Calculations on cubic LiAgO (space group F-43m) with HISS yield a volume of the unit cell of 151.0 Å³ and a number of atoms in the cell of 12. With DFT-r2SCAN, we obtain for Mn2InSbTe (space group I4mm) a volume of the unit cell (Z = 2) of 288.9 Å³.